Simulation summary

DFT-r2SCAN predicts that Mo2B [P-31m] has a cell volume (Z = 3) of 117.6 Å³ and a volume per atom of 13.06 Å³.
DFT-r2SCAN gives GaIn₂N₃ [Amm2, no. 38] a cell volume of 328.9 Å³ and a number of formula units Z of 4.
r2SCANh gives Rb₂UTiO₆ [R3m, no. 160] a cell volume (hexagonal axes) of 414.6 Å³ and a number of atoms in the cell of 30.
DFT-r2SCAN gives CsPtIO6 [P312] a cell volume (9 atoms) of 160.2 Å³.
DFT-r2SCAN predicts that Be₁₃Si₂P₆ [I4̄3m, no. 217] has a cell volume of 1085 Å³, a number of formula units Z of 4 and a volume per atom of 12.92 Å³.
DFT-r2SCAN predicts that GdFe2SiC [Cmcm] has a cell volume of 275.6 Å³, a number of atoms in the cell of 20 and a volume per atom of 13.78 Å³.
SevenNet-0 (machine-learned potential) predicts that Ba₂BiTaO₆ [Pmm2, no. 25] has a cell volume of 182.5 Å³ and a number of formula units Z of 1.
DFT-PBEsol predicts that MgCu₂Se₂ [R3̄m, no. 166] has a cell volume (hexagonal axes, 15 atoms) of 265.0 Å³.